- KPbVCl6 in P312: r2SCAN+U+rVV10 electric field gradient Vzz at V 7.30 ×10²¹ V/m², η of the EFG at V 0.00, V quadrupolar coupling magnitude 9.18 MHz, highest NQR transition frequency for V 1.97 MHz, electric field gradient Vzz at Cl -7.70 ×10²¹ V/m², η of the EFG at Cl 0.98
- Cu2CdSiSe4 in I-42m, electrons as charge carriers: r2SCAN + SOC (remark: The undoped crystal's own electrons and holes change the coefficient by 10 μV/K or more up to 10¹⁸ per cm³ at 900 K, and the second set's often at heavier doping and lower temperature too. Those values hang on the gap, and on giving electrons and holes the same relaxation time. r2SCAN usually makes a gap too narrow. HSE06 gives these bands a gap of 1.45 eV) maximum PF/τ at 900 K with a Seebeck coefficient of at least 100 μV/K in magnitude 7.0 ×10¹⁰ W/(m K² s)
- La2Nb3O8S2 in Pnnm: r2SCAN meta-GGA average partial charge on lanthanum by Bader partitioning 2.19 e, average partial charge on niobium by Bader partitioning 2.61 e, average partial charge on oxygen by Bader partitioning -1.24 e, average partial charge on sulfur by Bader partitioning -1.13 e
- Ba2AlF7 in C2/c: r2SCAN meta-GGA average partial charge on barium by Bader partitioning 1.74 e, average partial charge on aluminum by Bader partitioning 2.62 e, average partial charge on fluorine by Bader partitioning -0.87 e
- Cu3FeRh4O9 in P-6m2: r2SCAN+U stabilisation energy of the lowest-energy order found (collinear or non-collinear) with respect to the candidate's own magnetic order 23.0 meV per magnetic atom, E(lowest collinear) − E(noncollinear) 23.0 meV per magnetic atom, energy gain of the most stable spin configuration, collinear or otherwise, over ferromagnetic alignment 347 meV per magnetic atom
- Sr2CoOsO6 in P-1: r2SCAN+U size of the spin moment per cobalt atom with spin-orbit interaction included 2.61 Bohr magnetons, size of the spin moment per osmium atom with spin-orbit interaction included 0.79 Bohr magnetons
- KVO3 in Pbcm: DFT (PBE) heat of formation -2.4 eV atom⁻¹; vs experiment: formation enthalpy = -1170 kJ/mol (orthorhombic)
- MnBeZn2O4 in I-42m: HSE06 hybrid DFT ρ 5.035 g/cc, mean nearest-neighbour (NN) spacing 1.792 Å, lattice parameter a 4.484 Å, length of lattice vector c 8.488 Å, mean Mn-site bond distance (CN = 4) 2.057 Å
- Sr2CuAl in Amm2: r2SCAN meta-GGA electric field gradient Vzz at Cu -3.00 ×10²¹ V/m², η of the EFG at Cu 0.57, Cu quadrupolar coupling magnitude 16.0 MHz, highest NQR transition frequency for Cu 8.40 MHz, electric field gradient Vzz at Al -1.03 ×10²¹ V/m², η of the EFG at Al 0.86
- alpha-CF4 in C2/c: optB86b-vdW electron band mass 0.69 m0
- Ba3ZrV2O9 in C2: r2SCAN+U electron band mass 1.70 m0
- Hf2MoGe2 in P4/mbm: PET-OMat-S (machine-learned potential) C44 112.2 GPa, Poisson's ratio (Voigt–Reuss–Hill average) 0.246, polycrystalline P-wave velocity 5.012 km/s, vt (polycrystal) 2.907 km/s, Debye temperature from elastic constants 369.4 K
- AgIn(SO4)2 in R-3: HSE06 hybrid DFT calculated direct gap Eg^dir 4.95 eV, bandgap calculated with spin–orbit coupling (SOC) 4.81 eV, calculated min. direct gap (incl. SOC) 4.81 eV
- MgAuO2 in Cmmm: r2SCAN meta-GGA N_5d(EF) of Au in states/(eV·Au atom) 0.19, N_2p(EF) of O in states/(eV·O atom) 0.10
- ordered AgGaTe1.5S0.5 in C2: r2SCAN+rVV10 bulk modulus of elasticity 47.5 GPa
- V2SiP2S2 in P-6m2: HSE06 hybrid DFT calculated Eg 0.0 eV
- Rb3IO5 in Cmcm, electrons: HSE06 + SOC absolute Seebeck coefficient S(T = 300 K) at doping level N = 1e+18 cm⁻³ -417 μV/K, absolute Seebeck coefficient S(T = 300 K) at doping level N = 1e+19 cm⁻³ -225 μV/K, absolute Seebeck coefficient S(T = 300 K) at doping level N = 1e+20 cm⁻³ -76 μV/K
- NaSn3P3 in Pmc2_1: r2SCAN meta-GGA net magnetic moment μ 0.0 Bohr magnetons per atom
- NaTlIn2I8 in I-4m2: r2SCAN+rVV10 heat of formation -0.7 eV atom⁻¹
- ordered Sn1.5Si1.5Pb in P3m1: HSE06 hybrid DFT calculated Eg 0.0 eV
- MnC12N4H8Se2Cl2 in P-1: r2SCAN+rVV10 vibrational free energy at 50 K 172 meV per atom, vibrational free energy at 100 K 171 meV per atom, vibrational free energy at 200 K 163 meV per atom, vibrational free energy at 298 K 152 meV per atom, vibrational free energy at 600 K 93 meV per atom, vibrational free energy at 1000 K -25 meV per atom
- hexagonal GeSb4Te7 in P-3m1: r2SCAN meta-GGA calculated largest energy gap near the Fermi level 0.340 eV, calculated energy separation between the highest filled and lowest empty states 0.340 eV; vs experiment: GeSb4Te7 (amorphous): optical gap = 0.5 eV (film, optical transmission)
- Ca3Ge2Si2 in C2/m: r2SCAN meta-GGA g(EF) 0.25 per eV per atom
- ZrVAl6 in P4/mmm: r2SCAN meta-GGA free-carrier plasma energy without interband screening 2.77 eV, lowest principal unscreened plasma frequency 2.25 eV, energy of the lowest plasmon mode 16.79 eV, solar absorptance of an opaque sample 47 %, VLT (10 nm film) 15 %, hyperbolic bandwidth 0.00 eV
- CuAg2Au in I4/mmm: r2SCAN meta-GGA average QTAIM atomic volume of Cu 11.6 Å^3, average QTAIM atomic volume of Ag 16.2 Å^3, average QTAIM atomic volume of Au 19.5 Å^3
- crystalline WN–a-ZrO2 interface, with 4.5 O/nm² at the interface: r2SCAN meta-GGA (remark: a learned potential made the glass; this method failed its lab check) effective metal work function 4.595 eV
- Ti3PtO in I4/mcm: r2SCAN meta-GGA heat of formation -1.6 eV atom⁻¹
- Pd7SnP2 in I4/mmm: r2SCAN meta-GGA N(EF) with SOC 0.46 per eV per atom
- α-aluminum(III) oxide in R-3c, C_{Al}-La_{Al} complex: HSE06 hybrid DFT (remark: C_Al–La_Al(+3) may not be converged; the host may rearrange around C_Al–La_Al(+3); another spin is within 0.1 eV) total spin moment for q = +3 0 Bohr magnetons
- La5CO4 in Immm: r2SCAN meta-GGA C11 212 GPa, C12 65.1 GPa, C13 98.2 GPa, C22 232 GPa, C23 64.1 GPa, C33 200 GPa
- Al2SeO6 in P4_2/mnm: HSE06 hybrid DFT calculated Eg 3.5 eV
- AlC3N5 in P2_1/c: r2SCAN+rVV10 V/N 9 Å³/atom